Crystal & Space group & System & Functional & Result \\
\hline
BiY$_2$O$_2$ & I4/mmm & (001) surface, Bi-terminated, with Y beneath & r²SCAN & electron work function 4.90 eV \\
Na3Fe2Br8 & C2/m & - & r2SCAN+U+rVV10 & nearest-neighbour bond length d(Fe–Br) 2.40 Å; nearest-neighbour bond length d(Na–Br) 2.90 Å \\